Simulation summary

monoclinic Ni₃Eu₂Ca₂B₅ (C2/m, #12)
functional: PBE+U
conventional cell volume (24 atoms): 443.3 Å³

tetragonal GaSc₂N₃ (I4/mmm, #139)
functional: PET-MAD-S 1.6 (machine-learned potential)
unit cell volume: 129.3 Å³
number of formula units Z: 2
volume per atom: 10.78 Å³